Computed values

We ran PET-OMat-S (machine-learned potential) on ordered Sn<sub>0.5</sub>Si<sub>0.5</sub> (F-43m) and found that its unit cell volume is 223.9 Å³ and its number of atoms in the cell is 8. We ran optB88-vdW on LaPt3Al2 (P6/mmm) and found that its volume of the conventional unit cell (6 atoms) is 110.9 Å³. We ran optPBE-vdW on AlMo (C2/m) and found that its volume of the unit cell (Z = 6) is 186.4 Å³ and its volume per atom is 15.53 Å³. We ran DFT (r2SCAN) on SrNi<sub>2</sub>Si (P6<sub>3</sub>/mmc) and found that its unit cell volume is 146.2 Å³ and its number of formula units Z is 2.